First-principles data

monoclinic DyTiO3Cl (C2/m), absolute temperature 300 K / r2SCAN meta-GGA / frequency below which heat is carried (50%): 58 cm-1 / frequency below which heat is carried (90%): 265 cm-1
tetragonal Ag2BeGeS4 (I-4), absolute temperature 300 K / r2SCAN meta-GGA / frequency below which heat is carried (50%): 36 cm-1 / frequency below which heat is carried (90%): 132 cm-1
orthorhombic HgCd2Se2S (Cmc2_1), absolute temperature 300 K / r2SCAN+rVV10 / frequency below which heat is carried (50%): 21 cm-1 / frequency below which heat is carried (90%): 89 cm-1
monoclinic Ba2SrCaSe4 (P2/m), absolute temperature 300 K / r2SCAN+rVV10 / frequency below which heat is carried (50%): 46 cm-1 / frequency below which heat is carried (90%): 99 cm-1
IrSF (R3m), at 300 K / r2SCAN+rVV10 / frequency below which heat is carried (50%): 58 cm-1 / frequency below which heat is carried (90%): 125 cm-1
orthorhombic Mg2CdSeS2 (Cmc2_1), absolute temperature 300 K / r2SCAN+rVV10 / frequency below which heat is carried (50%): 34 cm-1 / frequency below which heat is carried (90%): 136 cm-1
trigonal BaTiTeO6 (P-31c), absolute temperature 600 K / r2SCAN meta-GGA / frequency below which heat is carried (50%): 58 cm-1 / frequency below which heat is carried (90%): 213 cm-1
cubic Ti7NbN8 (Fm-3m), absolute temperature 300 K / r2SCAN meta-GGA / frequency below which heat is carried (50%): 122 cm-1 / frequency below which heat is carried (90%): 199 cm-1
Ba4Te3Se (Pmmm), at 300 K / r2SCAN+rVV10 / frequency below which heat is carried (50%): 44 cm-1 / frequency below which heat is carried (90%): 80 cm-1
trigonal SrVSeO6 (P-31c), absolute temperature 600 K / r2SCAN meta-GGA / frequency below which heat is carried (50%): 69 cm-1 / frequency below which heat is carried (90%): 188 cm-1
monoclinic Cu(IO3)2·2H2O (P2_1/c), absolute temperature 300 K / r2SCAN+rVV10 / frequency below which heat is carried (50%): 45 cm-1 / frequency below which heat is carried (90%): 121 cm-1
monoclinic MnB2O4 (C2/c), absolute temperature 600 K / r2SCAN+U / frequency below which heat is carried (50%): 143 cm-1 / frequency below which heat is carried (90%): 680 cm-1